Computed values

According to r²SCAN+rVV10, MgHg2Cd8RhS12 in P1, No. 1 has a shear modulus μ of 16 GPa and an E of 45 GPa.
According to r²SCAN+rVV10, Y4TeSe3 in P6_3/mmc, No. 194 has a shear modulus μ of 37.1 GPa, an E of 96.7 GPa, a negative ratio of transverse to axial strain of 0.30, a mass density of 6.00 g/cc, an incompressibility K of 81.2 GPa and an elastic anisotropy index Aᵁ of 1.4.
According to r2SCAN, Pd6SnSbTe in I4mm, No. 107 has a shear modulus μ of 37.9 GPa, an E of 102 GPa, a negative ratio of transverse to axial strain of 0.35, a mass density of 9.89 g/cc, an incompressibility K of 113 GPa and an elastic anisotropy index Aᵁ of 0.23.
According to r2SCAN, Cd3Al7B12 in P-6m2, No. 187 has a shear modulus μ of 58 GPa and an E of 149 GPa.